PBEsol gives CdCuGa4O8 [F-43m] a unit cell volume (56 atoms) of 614.3 Å³.

r²SCAN predicts that Ti6SiGe5 [C2] has a volume of the conventional unit cell (24 atoms) of 378.6 Å³.

GFN1-xTB (tight binding) predicts that wurtzite GaAs [P63mc] has a unit cell volume of 96.26 Å³ and a number of formula units Z of 2.

PET-OMAD-S (machine-learned potential) gives Ti4Nb3 [R-3m] (remark: doubtful: it relaxed to a cell whose proportions differ from the given one's by over 8%) a conventional cell volume (hexagonal axes, 21 atoms) of 352.0 Å³.

HSE06 predicts that Sc4Zn6SiGe [Fmm2] has a cell volume V of 827.5 Å³, a number of atoms in the cell of 48 and a volume per atom of 17.24 Å³.

MS1 predicts that WTa2Mo6 [P-31m] has a unit cell volume of 143.8 Å³, a number of atoms in the cell of 9 and a volume per atom of 15.98 Å³.

HSE06 predicts that LaPTe [Cmmm] has a volume of the conventional unit cell (24 atoms) of 668.4 Å³.

PET-OMAD-S (machine-learned potential) predicts that AuIn4 [Ccce] has a volume of the unit cell of 481.7 Å³, a number of formula units Z of 4 and a volume per atom of 24.09 Å³.

MACE-MPA-0 (machine-learned potential) gives PbZrO3 [Pnma] (remark: doubtful) a volume of the unit cell of 292.6 Å³, a number of atoms in the cell of 20 and a volume per atom of 14.63 Å³.

rev-vdW-DF2 gives TaWS4 [P-6m2] a unit-cell volume (Z = 1) of 112.2 Å³.

r²SCAN gives RbBC4N4 [I41/a] a conventional cell volume of 742.0 Å³ and a number of atoms in the cell of 40.

RPBE predicts that IrCu [P-6m2] has a unit cell volume of 27.72 Å³, a number of formula units Z of 1 and a volume per atom of 13.86 Å³.

PET-MAD-S 1.6 (machine-learned potential) gives AgInTe2 [I-42d] a cell volume V (Z = 4) of 544.8 Å³.

N12 predicts that Y2Pt3PdSn2 [P3m1] has a cell volume (8 atoms) of 158.0 Å³ and a volume per atom of 19.75 Å³.

PBEsol predicts that AlBNSb [P3m1] has a unit cell volume of 176.0 Å³, a number of formula units Z of 3 and a volume per atom of 14.67 Å³.

MACE-MPA-0 (machine-learned potential) gives CaCd2O3 [Cmmm] a unit cell volume (Z = 2) of 184.4 Å³ and a volume per atom of 15.37 Å³.

PET-OMat-S (machine-learned potential) gives Ni3AlAg2Cu9 [Cm] a unit cell volume of 377.4 Å³ and a number of atoms in the cell of 30.

r²SCAN predicts that PtCu3 [P63/mmc] has a unit-cell volume (8 atoms) of 100.0 Å³.

PBE0-1/3 gives Li2GeSSe2 [Cmc21] a unit-cell volume of 539.6 Å³, a number of formula units Z of 4 and a volume per atom of 22.48 Å³.

r²SCAN predicts that Ni3CuAl4 [P4/mmm] has a volume of the unit cell (8 atoms) of 96.08 Å³ and a volume per atom of 12.01 Å³.

HSE06 predicts that LiC2HO2 [P-1] has a cell volume V (Z = 2) of 120.3 Å³.

LDA predicts that ordered BaSe0.8Te0.2 [I4/m] has a cell volume V (20 atoms) of 706.9 Å³ and a volume per atom of 35.35 Å³.

PBE predicts that TiP [Fm-3m] has a cell volume (Z = 4) of 124.0 Å³.

r2SCAN+rVV10 gives Zn2TiTe4 [P-3m1] a cell volume of 199.6 Å³ and a number of atoms in the cell of 7.